Computed values

[DFT (r2SCAN)] Ti3Ni2Rh2As4 (space group Pm, no. 6): E_hull = 69 meV per atom, E_coh per atom = 4.93 eV/atom, electronic density of states at the Fermi level N(EF) = 0.71 per eV per atom, band-structure Sommerfeld coefficient γ_band = 18.5 mJ/(mol K²), density = 7.58 g/cm³
[DFT (r2SCAN)] Pt3BiSbSe2 (space group C2/m, no. 12): E_hull = 48 meV per atom, E_coh per atom = 4.21 eV/atom, electronic density of states at the Fermi level N(EF) = 0.28 per eV per atom, band-structure Sommerfeld coefficient γ_band = 4.62 mJ/(mol K²), density = 11.52 g/cm³, formation energy with SOC = -0.307 eV/atom
[DFT (r2SCAN)] Sc2RhAg (space group P4/mmm, no. 123): E_hull = 12 meV per atom, E_coh per atom = 4.75 eV/atom, electronic density of states at the Fermi level N(EF) = 0.69 per eV per atom, band-structure Sommerfeld coefficient γ_band = 6.48 mJ/(mol K²), density = 6.84 g/cm³
[DFT (r2SCAN)] Co5Pt2 (space group C2/m): E_hull = 56 meV per atom, E_coh per atom = 5.06 eV/atom, electronic density of states at the Fermi level N(EF) = 0.79 per eV per atom, band-structure Sommerfeld coefficient γ_band = 13.02 mJ/(mol K²), density = 13.23 g/cm³, formation energy with SOC = -0.060 eV/atom
[DFT (r2SCAN)] Hf3Co2Cu (space group Cmmm, no. 65): E_hull = 38 meV per atom, E_coh per atom = 5.70 eV/atom, electronic density of states at the Fermi level N(EF) = 0.48 per eV per atom, band-structure Sommerfeld coefficient γ_band = 6.72 mJ/(mol K²), density = 12.25 g/cm³, formation energy with SOC = -0.305 eV/atom
[DFT (r2SCAN)] Cu5Zn2Si (space group I4/mmm): E_hull = 27 meV per atom, E_coh per atom = 3.46 eV/atom, electronic density of states at the Fermi level N(EF) = 0.25 per eV per atom, band-structure Sommerfeld coefficient γ_band = 4.72 mJ/(mol K²), density = 8.22 g/cm³
[DFT (r2SCAN)] Ti2FeCoPt2Al2 (space group P-4m2, no. 115): E_hull = 0.0 meV per atom, E_coh per atom = 5.48 eV/atom, electronic density of states at the Fermi level N(EF) = 0.36 per eV per atom, band-structure Sommerfeld coefficient γ_band = 6.88 mJ/(mol K²), density = 9.74 g/cm³, formation energy with SOC = -0.818 eV/atom
[r²SCAN+rVV10] Sr3Sb2O (space group Cmcm, no. 63): E_hull = 75 meV per atom, E_coh per atom = 4.10 eV/atom, electronic density of states at the Fermi level N(EF) = 0.15 per eV per atom, band-structure Sommerfeld coefficient γ_band = 2.16 mJ/(mol K²), density = 4.94 g/cm³, formation energy with SOC = -1.719 eV/atom
[DFT (r2SCAN)] Ba2Pt4CuSn3 (space group P-4m2, no. 115): E_hull = 63 meV per atom, E_coh per atom = 4.77 eV/atom, electronic density of states at the Fermi level N(EF) = 0.50 per eV per atom, band-structure Sommerfeld coefficient γ_band = 11.9 mJ/(mol K²), density = 10.51 g/cm³, formation energy with SOC = -0.694 eV/atom
[DFT (r2SCAN)] Y2PdPt (space group Pmc21, no. 26): E_hull = 0.0 meV per atom, E_coh per atom = 5.65 eV/atom, electronic density of states at the Fermi level N(EF) = 0.62 per eV per atom, band-structure Sommerfeld coefficient γ_band = 5.80 mJ/(mol K²), density = 8.99 g/cm³, formation energy with SOC = -1.130 eV/atom
[DFT (r2SCAN)] Ta2RuB2 (space group P4/mbm, no. 127): E_hull = 38 meV per atom, E_coh per atom = 7.64 eV/atom, electronic density of states at the Fermi level N(EF) = 0.35 per eV per atom, band-structure Sommerfeld coefficient γ_band = 4.10 mJ/(mol K²), density = 13.68 g/cm³, formation energy with SOC = -0.729 eV/atom
[DFT (r2SCAN)] CrFe4Pd (space group F-43m, no. 216): E_hull = 87 meV per atom, E_coh per atom = 4.34 eV/atom, electronic density of states at the Fermi level N(EF) = 0.53 per eV per atom, band-structure Sommerfeld coefficient γ_band = 7.56 mJ/(mol K²), density = 8.13 g/cm³